First-principles data

According to DFT (r2SCAN), CsCl-type PdMn (+2.4% biaxial strain in (001), no Poisson relaxation) (remark: not the ground state; doubtful) has a ΔE vs. the undeformed cell of 9.740 meV/atom.

According to r2SCAN+rVV10, orthorhombic PbKPS4 (Pnma, #62) has a C44 of 4.4 GPa, a C55 of 1.5 GPa and a C66 of 13.6 GPa.

At the r2SCAN shifted to the HSE06 gap level, Ag5GeO4 (P21/c) shows a RI at 589 nm (vibration direction 20° from a) of 2.92, a refractive index nb at 589 nm of 3.14 and an index of refraction at 589 nm for light polarized 54° from the c-axis of 3.38.

According to DFT (PBEsol), monoclinic SnV3O8 (P2, #3) has a total magnetic moment per atom of 0.25 μB per atom.

At the HSE06 + spin-orbit coupling level, hole-type charge carriers in orthorhombic Ti2Ca3O7 (Cmc21, #36) (remark: The holes are so heavy that they may hop rather than move in bands, which the calculation assumes) shows a 600 K Seebeck coefficient when doped to 1e+18 carriers per cubic centimeter of 849 μV K⁻¹, a 600 K Seebeck coefficient when doped to 1e+19 carriers per cubic centimeter of 650 μV K⁻¹, a 600 K Seebeck coefficient when doped to 1e+20 carriers per cubic centimeter of 452 μV K⁻¹ and a 600 K Seebeck coefficient when doped to 1e+21 carriers per cubic centimeter of 253 μV K⁻¹.

At the DFT (r2SCAN) level, TiVPt6 (P4/mmm) shows a B0 of 253 GPa.

According to r2SCAN + spin-orbit coupling, electron transport in triclinic BaH2SiP4O14 (P-1, #2) has a 600 K Seebeck coefficient when doped to 1e+18 carriers per cubic centimeter of -506 μV K⁻¹, a 600 K Seebeck coefficient when doped to 1e+19 carriers per cubic centimeter of -310 μV K⁻¹ and a 600 K Seebeck coefficient when doped to 1e+20 carriers per cubic centimeter of -134 μV K⁻¹.

At the DFT (r2SCAN) level, Sc3CuGa3 (C2/m) shows a volume per atom of 18.4 A^3/atom.

At the DFT (r2SCAN) level, rhombohedral ScLiS2 (R-3m, #166) (evaluated at temperature T = 300 K) shows a median vg (heat carriers, lowest-κ direction) of 2.3 km/s and a median phonon lifetime (heat-carrying modes, minimum-κ direction) of 6.8 ps.

At the DFT (r2SCAN) level, K4Na2Si6O15 (C2/c) shows an E_hull of 4 meV/atom, an E_coh of 5.56 eV per atom and a crystallographic density Dx of 2.50 g/cm³.

According to DFT (r2SCAN), tetragonal Zn2GeSiP4(101) (I-4, #82) (terminated by P over Zn, from the bulk band edges) has a surface IP of 5.75 eV.

At the DFT (r2SCAN) level, hexagonal Ti3C2P (P63/mmc, #194) shows a DOS at the Fermi level of 0.38 per eV per atom.

According to DFT (r2SCAN), rhombohedral Mg4RbSb3 (R-3m, #166) (remark: without LO-TO splitting) has a highest-frequency Γ mode without LO–TO splitting of 309 cm-1.

At the hybrid DFT (HSE06) level, tetragonal MgBaCs2I2Br4 (I4/mmm, #139) shows a calculated band gap Eg of 4.90 eV.

At the PBEsol+DMFT at 600 K with a fixed double counting level, hexagonal Ga2Fe6B (P-62m, #189) shows a magnetic-ion contribution to the states at the poorer edge of the DMFT gap (0 if there is no gap or a wide band sets it) of 0.00 %.

At the DFT (r2SCAN) level, cubic AlGaNi2 (Fm-3m, #225) (remark: metallic, and in good metals electrons carry most of the heat) shows an electron thermal conductivity ke at room temperature (WF law) of 100 W/m·K, a Pugh's ductility index (B/G) of 2.68, a longitudinal wave velocity of 5.96 km/s, a S-wave velocity VS of 2.97 km/s, an average sound velocity of 3.34 km/s, a Debye temperature TD of 436 K and a minimum lattice contribution to the thermal conductivity of 1.3 W/m·K.